With HSE, we obtain for InCu2BS4 (I-4) a unit-cell volume (Z = 2) of 283.2 Å³.
With rigid-ion Morse (force field), we obtain for quartz (SiO2) (P3_221) a unit cell volume of 114.1 Å³ and a number of atoms in the cell of 9.
With MS0, we obtain for Cu3RbSSe (P3m1) a unit cell volume (Z = 1) of 156.8 Å³.
With GGA-PBEsol, we obtain for Re4MgO8 (R-3m) a conventional cell volume (hexagonal axes, 39 atoms) of 430.8 Å³.